| crystal | symmetry | theory | result |
|---|---|---|---|
| CdIr₂S₄ | Fd3̄m | DFT-r2SCAN | volume of the conventional unit cell 1071 Å³; number of formula units Z 8 |
| GaAl2BP4 | Pmm2 | PBEsol+D3(BJ) | volume of the conventional unit cell (Z = 1) 140.9 Å³ |
| Rb3KI4 | Cmmm | DFT-PBEsol | volume of the conventional unit cell 754.3 Å³; number of formula units Z 2 |
| tetraarsenic triselenide | R3̄m | rev-vdW-DF2 | volume of the conventional unit cell (hexagonal axes, Z = 3) 477.1 Å³ |